{"formula": "amorphous La0.41Si0.4Zr0.19O1.79", "xc": "r2SCAN", "remark": "a learned potential made the glass", "static relative permittivity ε_r": 16.856}
{"formula": "amorphous Si65Ca24Al11 oxynitride with 37% N", "xc": "r2SCAN", "remark": "a learned potential made the glass", "static relative permittivity ε_r": 8.552}
{"formula": "amorphous silicon boron aluminum barium oxynitride (B/(Si+B+Al+Ba) = 0.17, Al/(Si+B+Al+Ba) = 0.09, Ba/(Si+B+Al+Ba) = 0.06, N/(N+O) = 0.21)", "xc": "r2SCAN", "remark": "a learned potential made the glass", "static relative permittivity ε_r": 5.547}
{"formula": "amorphous Al57Si23Mg20 oxide", "xc": "r2SCAN", "remark": "a learned potential made the glass", "static relative permittivity ε_r": 7.076}